First-principles data

Al1 Ni18 O38 in P-3 / r2SCAN / volume of the unit cell 575.7 Å³ / number of formula units Z 1 / volume per atom 10.10 Å³
Cu1 In1 Se3 Sr1 in P2$_1$/m / r2SCAN / volume of the unit cell 295.9 Å³ / number of atoms in the cell 12
Pb4MgSe3Te2 in R-3m / HSE06 / volume of the unit cell (hexagonal axes) 886.1 Å³ / number of atoms in the cell 30 / volume per atom 29.54 Å³
Y3Pd2Zn in P-3m1 / PBEsol / volume of the unit cell (12 atoms) 253.4 Å³ / volume per atom 21.12 Å³
W2TaSi6 in C2/m / PBEsol / volume of the unit cell (18 atoms) 248.7 Å³
Ge3 Ru1 Si1 W1 in Amm2 / optB86b-vdW / volume of the unit cell 179.6 Å³ / number of atoms in the cell 12
Bi1 I6 In1 K2 in R3 / PET-OMAD-S (machine-learned potential) / volume of the unit cell (hexagonal axes, Z = 3) 1353 Å³
Cu1 In1 Li3 Sn2 in R3m / r2SCAN / volume of the unit cell (hexagonal axes, 21 atoms) 415.2 Å³
KNaTa2S6 in P4/mmm / RPBE / volume of the unit cell 232.1 Å³ / number of atoms in the cell 10
Al1 In1 O2 in I4mm / WC / volume of the unit cell 120.0 Å³ / number of formula units Z 2
alpha-N in Pa-3 / rev-vdW-DF2 (remark: doubtful: two programs disagree under rev-vdW-DF2) / volume of the unit cell 174.4 Å³ / number of atoms in the cell 8
W2Co3Mo3 in C2 / PBEsol / volume of the unit cell 216.4 Å³ / number of atoms in the cell 16